At the HSE06 hybrid DFT level, ZnCd4Se5 (I-4) shows a unit cell volume of 554.1 Å³, a number of formula units Z of 2 and a volume per atom of 27.71 Å³.
According to r2SCAN meta-GGA, MgVO2 (P2/c) has a unit cell volume of 152.5 Å³ and a number of atoms in the cell of 16.
At the HSE06 hybrid DFT level, Mn2Co3Au3 (Pmmm) (remark: doubtful: it relaxed to a cell whose proportions differ from the given one's by over 8%) shows a unit cell volume of 121.5 Å³ and a number of atoms in the cell of 8.
According to r2SCAN meta-GGA, Ca4GeTe5 (I4) has a unit cell volume (Z = 2) of 637.4 Å³ and a volume per atom of 31.87 Å³.
At the r2SCAN+rVV10 level, 1T''-vanadium(IV) telluride shows a unit cell volume of 466.7 Å³ and a number of formula units Z of 6.
According to MACE-MPA-0 (machine-learned potential), TiW2NbO8 (Pmmm) (remark: doubtful: it relaxed to a cell whose proportions differ from the given one's by over 8%) has a unit cell volume of 145.0 Å³ and a number of formula units Z of 1.
At the r2SCAN+rVV10 level, Rb2Pb3O7 (P31m) shows a unit cell volume (12 atoms) of 212.0 Å³.
At the r2SCAN+U level, Na4Cu(P3O9)2·4H2O (P-1) shows a unit cell volume of 444.4 Å³, a number of atoms in the cell of 41 and a volume per atom of 10.84 Å³.
At the r2SCAN meta-GGA level, RaBa2O2Te (Immm) shows a unit cell volume of 357.4 Å³ and a number of formula units Z of 2.
At the r2SCAN+rVV10 level, EuCO3 (P63mc) shows a unit cell volume (Z = 2) of 125.4 Å³ and a volume per atom of 12.54 Å³.
At the vdW-DF-cx level, CuAgAl2Te4 (I-4) shows a unit cell volume (16 atoms) of 470.4 Å³.
According to rVV10, LiNCO (Cmcm) has a unit cell volume (Z = 4) of 172.1 Å³.